Ba10Sb4O3 (space group I4/mmm, no. 139), temperature: 300 by self-consistent phonons (a learned potential corrected by r2SCAN, on DFT's structure as the potential relaxed it when warm) → dynamical stabilization temperature (SCPH, r2SCAN-corrected potential) 0.0 K, σ^A (300 K, SCPH, r2SCAN-corrected MLIP, no zero-point motion) 0.28